We ran DFT-PBEsol on Ta3NbO5 [Cm] and found that its N(E) within ~0.2 eV of E_F is 0.284 states/eV per atom.

When 211 MAX phase AlTa₂C (101̄0) (13.3 Å thin film) is calculated with DFT-HSE06, the N(E) within ~0.2 eV of E_F is 0.339 states/eV per atom.